Simulation summary

Formula, Space group, Theory, Effective density of valence states at 300 K [per cm³], Distance to the next valence band of its spin [eV], Distance to the valence top of the other spin [eV]
FeYTlCl6, "C2, No. 5", r2SCAN+U+rVV10, 7.3e+20, 0.36, 0.24
gadolinium zirconate (Gd2Zr2O7), "P21/c, No. 14", DFT (r2SCAN), 8.5e+20, 0.00, 0.02
Ag4NiF6, P4/mnc, r2SCAN+U, 4.6e+20, 0.00, 0.02
KCuVBr5, C2/c, r2SCAN+U+rVV10, 1.6e+19, 0.07, 0.24